Simulation summary

We ran PET-OMAD-S (machine-learned potential) on SnGe4C in I-4m2 and found that its unit cell volume (Z = 2) is 243.7 Å³.
We ran PET-OMat-S (machine-learned potential) on Pb4SSe2Te in Pmm2 and found that its unit cell volume is 248.5 Å³ and its number of formula units Z is 1.
When In2NiCo in P4/mmm is calculated with SevenNet-l3i5 (machine-learned potential), the unit cell volume is 62.38 Å³ and the number of formula units Z is 1.
We ran GGA-PBEsol on C15 ZrZn2 in Fd-3m and found that its unit cell volume (24 atoms) is 383.6 Å³.
We ran PET-OMat-S (machine-learned potential) on PbMn3 in P6_3/mmc and found that its unit cell volume (Z = 2) is 114.0 Å³.
When V4MnNiO12 in C2 is calculated with r2SCAN+U, the unit cell volume is 487.8 Å³ and the number of atoms in the cell is 36.
We ran r²SCAN on AlMnSr2S5 in P1 and found that its unit cell volume (36 atoms) is 806.0 Å³.
We ran PET-OMAD-S (machine-learned potential) on Al4Ga3InN6P2 in Cm and found that its unit cell volume is 431.1 Å³ and its number of atoms in the cell is 32.